Formula & Space group & Theory & L* (CIELAB colour) & CIE a* & CIE b* & CIE 1976 a,b chroma \\
\hline
Pd9Cu2Sn & P4/mmm & r2SCAN meta-GGA & 84 & 1 & 5 & 5 \\
MgZrBi & P4/nmm & r2SCAN meta-GGA & 75 & 1 & -3 & 4 \\
LaRh2Ir & R-3m & r2SCAN meta-GGA & 83 & 1 & 3 & 3 \\
Y6CuAl5 & Cmmm & r2SCAN meta-GGA & 81 & 0.00 & 3 & 3 \\
NiCuAu & Cmcm & r2SCAN meta-GGA & 83 & -1 & 3 & 3 \\
Ca3ZrPd4 & P4/mmm & r2SCAN meta-GGA & 81 & 3 & 13 & 14 \\
Rh2SnAs & P21/m & r2SCAN meta-GGA & 78 & -1 & 4 & 4 \\
Mg8PtIn5 & I-4m2 & r2SCAN meta-GGA & 91 & 0.00 & 0.00 & 1 \\